DFT results

DFT-r2SCAN predicts that Y5ZrP6 in C2/m has an Y 4d PDOS at EF (states/eV/Y atom) of 0.22, a Zr 4d PDOS at EF (states/eV/Zr atom) of 0.44 and a P 3p PDOS at EF (states/eV/P atom) of 0.068.
DFT-r2SCAN predicts that Ca2Ni4SnSb3 in P-4m2 has a Ca 3d PDOS at EF (states/eV/Ca atom) of 0.29, a Ni 3d PDOS at EF (states/eV/Ni atom) of 0.60, a Sn 5s PDOS at EF (states/eV/Sn atom) of 0.10, a Sn 5p PDOS at EF (states/eV/Sn atom) of 0.28, a Sb 5s PDOS at EF (states/eV/Sb atom) of 0.046 and a Sb 5p PDOS at EF (states/eV/Sb atom) of 0.38.
DFT-r2SCAN predicts that MnPd6In3 in P2_1/m has a Mn 3d PDOS at EF (states/eV/Mn atom) of 0.19, a Pd 4d PDOS at EF (states/eV/Pd atom) of 0.22, an In 5s PDOS at EF (states/eV/In atom) of 0.069 and an In 5p PDOS at EF (states/eV/In atom) of 0.31.
DFT-r2SCAN gives CaRh2GaP in I4mm a Ca 3d PDOS at EF (states/eV/Ca atom) of 0.18, a Rh 4d PDOS at EF (states/eV/Rh atom) of 0.28, a Ga 4s PDOS at EF (states/eV/Ga atom) of 0.046, a Ga 4p PDOS at EF (states/eV/Ga atom) of 0.17 and a P 3p PDOS at EF (states/eV/P atom) of 0.22.